monoclinic Sc2Pt3Cu2 (C2/m, no. 12)
functional: DFT-r2SCAN
energy above hull: 106 meV/atom
cohesive energy: 5.51 eV/atom
states at Fermi level: 0.42 per eV per atom
unenhanced Sommerfeld coefficient: 6.86 mJ/(mol K²)
density: 11.96 g/cm³
formation energy with spin-orbit coupling: -0.790 eV/atom

YCrC2 (P63/mmc)
functional: DFT-r2SCAN
energy above hull: 46 meV/atom
cohesive energy: 5.98 eV/atom
states at Fermi level: 0.38 per eV per atom
unenhanced Sommerfeld coefficient: 3.60 mJ/(mol K²)
density: 5.71 g/cm³

monoclinic TiNb5C6 (C2/m, no. 12)
functional: DFT-r2SCAN
energy above hull: 0.0 meV/atom
cohesive energy: 7.59 eV/atom
states at Fermi level: 0.35 per eV per atom
unenhanced Sommerfeld coefficient: 9.7 mJ/(mol K²)
density: 7.30 g/cm³

rhombohedral Mg2PtGaO6 (R3, no. 146)
functional: DFT-r2SCAN
energy above hull: 97 meV/atom
cohesive energy: 4.74 eV/atom
states at Fermi level: 0.36 per eV per atom
unenhanced Sommerfeld coefficient: 8.6 mJ/(mol K²)
density: 6.66 g/cm³
formation energy with spin-orbit coupling: -1.860 eV/atom

monoclinic Y2Rh2Sn (C2/c, no. 15)
functional: DFT-r2SCAN
energy above hull: 11 meV/atom
cohesive energy: 5.39 eV/atom
states at Fermi level: 0.70 per eV per atom
unenhanced Sommerfeld coefficient: 8.25 mJ/(mol K²)
density: 7.83 g/cm³
formation energy with spin-orbit coupling: -0.907 eV/atom

orthorhombic Rh2Sb (Pnma, no. 62)
functional: ab initio molecular dynamics (r²SCAN, at a learned potential's melting point)
heat of fusion by ab initio dynamics: 56.1 kJ/mol
change of volume on melting: 6.5 %
volume of the crystal at the calculated melting point, by ab initio dynamics: 17.06 Å³ per atom
density of the melt at the calculated melting point, by ab initio dynamics: 9.98 g/cm³
mean diffusion coefficient of the melt's atoms at the calculated melting point, by ab initio dynamics: 1.1 10⁻⁵ cm²/s
density of states at the Fermi level of the melt at the calculated melting point, by ab initio dynamics: 0.87 per eV and atom

monoclinic Cu7Al3 (C2/m, no. 12)
functional: DFT-r2SCAN
energy above hull: 25 meV/atom
cohesive energy: 4.00 eV/atom
states at Fermi level: 0.25 per eV per atom
unenhanced Sommerfeld coefficient: 5.9 mJ/(mol K²)
density: 7.13 g/cm³

tetragonal MgNi2O4 (I41/amd, no. 141)
functional: r²SCAN+U
vibrational entropy (50 K): 2.8 J/(mol K)
vibrational entropy (100 K): 16.8 J/(mol K)
vibrational entropy (200 K): 60.9 J/(mol K)
vibrational entropy (298 K): 105.0 J/(mol K)
vibrational entropy (600 K): 207.2 J/(mol K)
vibrational entropy (1000 K): 291.2 J/(mol K)